CsCl-type zirconium cobalt
functional: PBE
unit cell volume: 32.60 Å³
number of formula units Z: 1

LaPdCu2 in R3m
functional: WC
unit cell volume (hexagonal axes): 223.9 Å³
number of formula units Z: 3

Au2HfCl4F2 in Fmmm
functional: r2SCAN+rVV10
unit cell volume: 863.3 Å³
number of atoms in the cell: 36

YAuSO in Cm
functional: r2SCAN
unit cell volume (Z = 2): 164.5 Å³
volume per atom: 20.56 Å³

4H-zinc sulfide
functional: Stillinger-Weber (force field)
unit cell volume: 158.0 Å³
number of atoms in the cell: 8

rubidium pentasulfide in P212121
functional: r2SCAN+rVV10
unit cell volume (Z = 4): 777.6 Å³

In3SeS2 in Cm
functional: r2SCAN+rVV10
unit cell volume (Z = 4): 657.8 Å³

NaGdMgWO6 in P21
functional: r2SCAN
unit cell volume (20 atoms): 231.4 Å³